Computed values

GaCrReO6 (P42nm, tetragonal)
functional: r2SCAN+rVV10
total magnetic moment per atom: 0.0 μB/atom

Tc2FeBe3 (P63/mmc)
functional: r2SCAN meta-GGA
total magnetic moment per atom: 0.0 μB/atom

AgFeO2 (I-42d, tetragonal)
functional: r2SCAN+U
total magnetic moment per atom: 0.0 μB/atom

CsNaSe (P4/nmm)
functional: r2SCAN+rVV10
total magnetic moment per atom: 0.0 μB/atom

Ra3PdNH3 (P63/m, hexagonal)
functional: r2SCAN meta-GGA
total magnetic moment per atom: 0.0 μB/atom

Li2VO2N (Cmcm, orthorhombic)
functional: r2SCAN+rVV10
total magnetic moment per atom: 0.0 μB/atom

Dy4Tl3 (R-3, rhombohedral)
functional: GGA-PBE
remark: 4f moments left out
total magnetic moment per atom: 0.0 μB/atom

Ag4O(SeO4) (I-4, tetragonal)
functional: r2SCAN meta-GGA
total magnetic moment per atom: 0.0 μB/atom